DFT results

Within GGA-PBE, Ge3C [P2/m] is found to have a volume of the unit cell of 146.4 Å³ and a number of atoms in the cell of 8. Within r²SCAN, calcium silver fluoride (Ca₂Ag₃F₇) [Cmc2₁, no. 36] is found to have a unit-cell volume (Z = 4) of 729.1 Å³. Within r²SCAN, intermetallic CaMg₃Pd₂ [P6/mmm, no. 191] is found to have a volume of the conventional unit cell of 125.1 Å³ and a number of formula units Z of 1. Within r²SCAN, molybdenum nickel silicide (MoNi₂Si₂) [Pbca, no. 61] is found to have a cell volume V (Z = 8) of 475.6 Å³ and a volume per atom of 11.89 Å³.